Computed values

Task: estimate the r²SCAN result for Au₃YLa₂ (Cmmm, orthorhombic).
Answer: formation energy -0.85 eV per atom

Task: estimate the r²SCAN result for CoCeSi₂ (Cmcm, orthorhombic).
Answer: formation energy -0.73 eV per atom

Q: What does r²SCAN give for NiLaCa₂ (Amm2, orthorhombic)?
A: The formation energy is -0.07 eV per atom.

Q: What does r²SCAN give for CrZr₁₀Sb₄As (I422, tetragonal)?
A: The formation energy is -0.73 eV per atom.

Q: What does r2SCAN+rVV10 give for Sb₂TeS₂ (Pnma, orthorhombic)?
A: The formation energy is -0.22 eV per atom.

Task: estimate the r2SCAN+rVV10 result for C13H14AgF3N2O5S (P-1).
Answer: formation energy -0.44 eV per atom

Task: estimate the r2SCAN+rVV10 result for Ca₂RbCsSb₂ (P4mm, tetragonal).
Answer: formation energy -1.01 eV per atom

Task: estimate the HSE result for ZrScSi₄ (F4̄3m, cubic).
Answer: formation energy -0.23 eV per atom

Q: What does r2SCAN+U give for CuZnV2O6 (C2)?
A: The formation energy is -1.93 eV per atom.

Task: estimate the r²SCAN result for CuNi₇ (Fm3̄m, cubic).
Answer: formation energy 0.03 eV per atom

Task: estimate the HSE result for Pb₃GeO₅ (P2₁, monoclinic).
Answer: formation energy -1.31 eV per atom

Task: estimate the vdW-DF3-opt1 result for Rh2Al2Sn (P-3m1).
Answer: formation energy -0.64 eV per atom

Task: estimate the r²SCAN result for ErAcO3 (Pnma).
Answer: formation energy -3.81 eV per atom

Q: What does r2SCAN+rVV10 give for Bi₂TaTi (C2/m, monoclinic)?
A: The formation energy is -0.11 eV per atom.

Task: estimate the r²SCAN result for BaLa2Mn6Si6 (I4/mmm).
Answer: formation energy -0.55 eV per atom

Task: estimate the MS-B86bl result for Zn₃Cd₄MgSe₈ (P3m1, trigonal) (remark: doubtful: it includes the strain energy of another functional's geometry).
Answer: formation energy -0.66 eV per atom

Task: estimate the rev-vdW-DF2 result for PtZr₃S₂Se₆ (P2/m, monoclinic).
Answer: formation energy -1.10 eV per atom

Task: estimate the r²SCAN result for DyCo2SiB (P4/mmm).
Answer: formation energy -0.59 eV per atom

Q: What does r²SCAN give for InLi₅O₄ (P2/m, monoclinic)?
A: The formation energy is -1.97 eV per atom.

Q: What does LDA give for BaSiGe (P2/m) (1 + 1 superlattice) (remark: doubtful: it includes the strain energy of another functional's geometry)?
A: The formation energy is -0.49 eV per atom.

Q: What does r2SCAN+rVV10 give for Bi₂GeS₄ (R3m, rhombohedral)?
A: The formation energy is -0.32 eV per atom.

Q: What does TM give for CoMnVGe (P4mm, tetragonal)?
A: The formation energy is -0.28 eV per atom.

Q: What does GGA-PBEsol give for Ag₄CdCaS₄ (C2/m, monoclinic)?
A: The formation energy is -0.54 eV per atom.

Task: estimate the r²SCAN result for Co₇Mn (I4/mmm, tetragonal) (remark: doubtful: it includes the strain energy of another functional's geometry).
Answer: formation energy -0.07 eV per atom

Q: What does r2SCAN+U give for PuNp₆O₁₂ (P1̄, triclinic)?
A: The formation energy is -3.53 eV per atom.

Q: What does SOGGA give for VZnO₃ (Cmcm, orthorhombic)?
A: The formation energy is -1.97 eV per atom.

Task: estimate the BLYP result for Rb2CuVS4 (Fddd).
Answer: formation energy -1.14 eV per atom

Task: estimate the OFR2 result for NiZrTi₂ (P4/mmm, tetragonal).
Answer: formation energy -0.17 eV per atom

Task: estimate the SG4 result for IrRhSi2 (P21/m) (1 + 1 superlattice).
Answer: formation energy -0.86 eV per atom

Q: What does r²SCAN give for CuCr3Se5 (Pna21)?
A: The formation energy is -0.69 eV per atom.

Q: What does OFR2 give for GaHgLa (P6₃/mmc, hexagonal) (remark: doubtful: it includes the strain energy of another functional's geometry)?
A: The formation energy is -0.61 eV per atom.

Task: estimate the r²SCAN result for Al₄AgPt₂Ru (R3̄m, rhombohedral).
Answer: formation energy -0.78 eV per atom